Formula & Functional & Equilibrium interfacial distance d$_{0}$ [Å] \\
\hline
PbF$_{2}$(111) with a CuPd(110) overlayer & r²SCAN+rVV10 & 2.06 \\
SrO(110) with a Cu(111) overlayer & r²SCAN+rVV10 & 2.36 \\
Ta(110) on LaOBr(001) (matlockite structure) & r²SCAN+rVV10 & 2.30 \\
HfSiO$_{4}$(101) with a Nb(110) overlayer & r²SCAN+rVV10 & 1.99 \\
Ti(0001) on NaCl(110) (rock salt structure) & r²SCAN+rVV10 & 2.01 \\
Bi(0001) on Ta2O5(100) (B-type pentoxide structure) & r²SCAN+rVV10 & 2.65 \\
LaOBr(001) with a Ca(001) overlayer & r²SCAN+rVV10 & 2.90 \\
ZnO(11$\bar{2}$0) with an Ir(111) overlayer & r²SCAN+rVV10 & 2.13 \\